HfPtO$_4$ (space group I4$_1$md, No. 109) by SevenNet-l3i5+D3(BJ) (machine-learned potential) => min. optical phonon freq. at Γ (imag. as negative) 75.18 cm-1
titanium monoxide (space group P$\bar{6}$2m, No. 189), (10$\bar{1}$0)-plane biaxial strain: -2.4%, cell clamped out of plane by GFN1-xTB (tight binding) => min. optical phonon freq. at Γ (imag. as negative) 197.2 cm-1
V$_3$Ta$_2$MoC$_6$ (space group P4mm, No. 99) by PBEsol => min. optical phonon freq. at Γ (imag. as negative) 81.65 cm-1
In$_4$AlPBi$_4$ (space group Imm2, No. 44) by PET-OMAD-S (machine-learned potential) => min. optical phonon freq. at Γ (imag. as negative) 18.29 cm-1
NbVW2 (space group F-43m) by HSE06 => min. optical phonon freq. at Γ (imag. as negative) 181.8 cm-1
CaB$_2$C$_2$ (space group Pnnm, No. 58) by PET-OMAD-S (machine-learned potential) => min. optical phonon freq. at Γ (imag. as negative) 123.5 cm-1
Ag$_2$Au (space group I4/mmm, No. 139) by r2SCAN => min. optical phonon freq. at Γ (imag. as negative) 77.27 cm-1
Ga$_3$ScO$_6$ (space group R$\bar{3}$, No. 148) by MACE-MPA-0 (machine-learned potential) => min. optical phonon freq. at Γ (imag. as negative) 75.69 cm-1
Zn$_2$C (space group P6$_3$/mmc, No. 194), in the Al$_2$C lattice by HISS => min. optical phonon freq. at Γ (imag. as negative) -31.12 cm-1
NbMoPd (space group P4/nmm, No. 129), -1% (001) biaxial strain by PBEsol => min. optical phonon freq. at Γ (imag. as negative) 106.0 cm-1
RuCuAl (space group Cmcm, No. 63) by HSE06 => min. optical phonon freq. at Γ (imag. as negative) 58.78 cm-1
Mo$_2$RhAl (space group Pmmm, No. 47) by PET-OMAD-S (machine-learned potential) => min. optical phonon freq. at Γ (imag. as negative) 53.79 cm-1
Na$_2$PbOTe (space group P4/mmm, No. 123) by PBEsol => min. optical phonon freq. at Γ (imag. as negative) -184.5 cm-1, spectral reflectance at 589 nm 45.60 %, index of refraction at 589 nm 4.182, optical extinction coefficient at a wavelength of 589 nm 1.975, index of refraction at 193 nm 1.366, optical extinction coefficient at a wavelength of 193 nm 1.630
LiY2AuO2Te2 (space group P-4m2), +0.8% uniaxial strain along [100] by HISS => min. optical phonon freq. at Γ (imag. as negative) 33.84 cm-1
BaFeRhP$_2$ (space group I$\bar{4}$m2, No. 119) by HSE06 => min. optical phonon freq. at Γ (imag. as negative) 87.00 cm-1
HfZr$_2$N (space group C2, No. 5), -1% uniaxial deformation along [100] by MACE-MPA-0 (machine-learned potential) => min. optical phonon freq. at Γ (imag. as negative) 76.25 cm-1